r2SCAN predicts that a hexagonal Zr3O(10-10) slab [P6322, hexagonal] (terminated by 2 Zr, with Zr2O beneath) has an E_vac − E_F of 3.05 eV. r2SCAN+SOC predicts that a tetragonal Sn2Ru(100) slab [I4/mcm, tetragonal] (9.5 Å thin film) has an E_vac − E_F of 4.40 eV.